Calculated properties

Cd3ZnSe4 (P-43m) (gap: HSE06, wavelength: 193, thickness: 500) was studied in r2SCAN+rVV10 with independent particles and HSE06's gap, where its spread of the onset of absorption between polarisations equals 0.00 eV, its absorption coefficient at 193 nm equals 138.28 per μm, its limiting solar efficiency of a film 500 nm thick equals 27.7 % and its electronic permittivity by independent particles equals 6.20.
Within r2SCAN, Cs$_4$Se$_2$TeS$_3$ (P1) (P1-type order, 75% pairs of dissimilar atoms) is found to have a volume of 38.5 Å³ per atom.
TaCo$_4$Al$_5$ (P4/mmm) was studied in HSE06, where its density of states within about 0.2 eV of the Fermi level equals 0.264 states/eV per atom, its shear modulus (Hill average) equals 135.7 GPa, its Young's modulus (Hill average) equals 329.5 GPa, its elastic constant C11 equals 383.1 GPa, its elastic constant C12 equals 91.84 GPa and its elastic constant C13 equals 116.9 GPa.
Mg2GeSe4 (I-42m) (at 600 K) was studied in r2SCAN+rVV10, where its cubic forces at classical thermal displacements percent of harmonic equals 26, its four phonon percent of heat carrying phonons scattering equals 19 and its tunnelling percent of conductivity equals 8.
Within r2SCAN+U+rVV10, Fe2PtCl8 (C2/m) is found to have an electrons per atom (filled shells, Fe 3d) of 5.9, a band centre from the valence band top (filled shells, Fe 3d) of -5.79 eV, an electrons per atom (filled shells, Pt 5d) of 8.6, a band centre from the valence band top (filled shells, Pt 5d) of -1.62 eV, an electrons per atom (filled shells, Cl 3p) of 5.4 and a band centre from the valence band top (filled shells, Cl 3p) of -2.35 eV.
NbN (10-12) (P-6m2)/AgCd$_2$GaS$_4$ (100) (Pmn2$_1$) was studied in r2SCAN+rVV10 (remark: this method failed a lab check: work of separation), where its work of separation equals 2.66 J/m².
Within HSE06, stannite Cu$_2$CdSnTe$_4$ ((110) biaxial strain, ε = +2.4%) is found to have a calculated smallest direct gap of 0.426 eV.
CaTe (P63/mmc) (+1% uniaxial strain along [1-100]) was studied in TASK, where its calculated smallest direct gap equals 3.145 eV.
NbRuCoGa (F-43m) was studied in HSE06, where its density of states within about 0.2 eV of the Fermi level equals 0.243 states/eV per atom, its spin polarisation near the Fermi level equals 99.91 % and its largest spin moment on one atom equals 1.550 μB.
An atomically thin sheet of ScIBr (P2$_1$/m) (N = 2 layers) was studied in r2SCAN+D3(BJ), where its cleavage energy equals 0.23 J/m².
Within r2SCAN and r2SCAN+rVV10, 3R-MoSe2 (R3m) (remark: signs depend on the cell's orientation) is found to have a Pockels coefficient (r33) of 1.70 pm/V, a Pockels coefficient (r51) of 0.14 pm/V, a Pockels coefficient (r22) of 0.08 pm/V and a Pockels coefficient (r13) of 0.06 pm/V.
ilmenite-type TiSnO$_3$ (T = 600 K) was studied in r2SCAN+rVV10, where its median free path (heat carriers) equals 64 nm, its median speed (heat carriers) equals 3.0 km/s and its median lifetime (heat carriers) equals 20 ps.
Within BEEF-vdW, Zr$_2$Mo$_3$Ni (R-3m) is found to have a density of states within about 0.2 eV of the Fermi level of 1.141 states/eV per atom.
La$_3$RhSe$_2$ (I4/mmm) was studied in r2SCAN+rVV10, where its energy of formation equals -1.73 eV per atom.
BiGaO$_4$ (Cmmm) was studied in r2SCAN, where its volume equals 11.8 Å³ per atom.
Within HSE06+SOC, n-type carriers in FePSe (P2$_1$/c) is found to have a highest power factor over relaxation time (300 K) of 7.2 ×10¹⁰ W/(m K² s), a highest power factor over relaxation time (600 K) of 23 ×10¹⁰ W/(m K² s) and a highest power factor over relaxation time (900 K) of 38 ×10¹⁰ W/(m K² s).
Within r2SCAN+rVV10, Te2I2Br2 (P1) is found to have an electron mass (at 16° from [1−11]) of 0.25 m_e, an electron mass (at 10° from [110]) of 1.1 m_e and an electron mass (at 19° from [10−1]) of 2.2 m_e.
Mg$_3$BeTe$_4$ (P-43m) was studied in PBEsol, where its highest zone-centre vibration of the computed cell equals 407.8 cm⁻¹ and its energy of mixing from BeTe and MgTe in the F-43m structure equals 37.73 meV/atom.
La3Ga4Al7 (C2/m) was studied in r2SCAN, where its electrons per atom (filled shells, La 5d) equals 2.4, its band centre from the Fermi level (filled shells, La 5d) equals -2.55 eV, its electrons per atom (filled shells, La 4f) equals 0.2, its band centre from the Fermi level (filled shells, La 4f) equals -1.67 eV, its electrons per atom (filled shells, Ga 4s) equals 1.0 and its band centre from the Fermi level (filled shells, Ga 4s) equals -6.95 eV.
Within r2SCAN, VMn$_2$Co$_5$ (I4/mmm) is found to have a net moment of 1.90 μB per atom.
BaCaAs$_2$ (P-62m) was studied in r2SCAN+rVV10 shifted to the HSE06 gap, where its refractive index at long wavelengths equals 2.78, its electronic permittivity equals 7.75, its refractive index at 589 nm equals 3.34, its birefringence at long wavelengths equals 0.610, its birefringence at 589 nm equals 1.263 and its onset of direct absorption at 1 per μm equals 1.60 eV.
NiCoMnS$_3$ (P2$_1$/m) was studied in r2SCAN+rVV10, where its plasma frequency equals 1.56 eV, its rms Fermi velocity equals 2.43 ×10⁵ m/s, its resistivity times mean free path equals 51.9 ×10⁻¹⁶ Ω m², its lowest plasma frequency equals 0.27 eV, its highest plasma frequency equals 1.99 eV and its resistivity times mean free path along best axis equals 32.4 ×10⁻¹⁶ Ω m².
a K$_2$CdSb(SH)S$_3$(0 0 1) slab (P-1) (K termination above Sb, from the bulk band edges) was studied in r2SCAN+rVV10, where its surface ionization energy equals 4.72 eV.
Within r2SCAN, CoIr$_2$Ge$_4$ (C2/m) is found to have a nearest neighbours (Co–Ge) of 2.35 Å and a nearest neighbours (Ir–Ge) of 2.41 Å.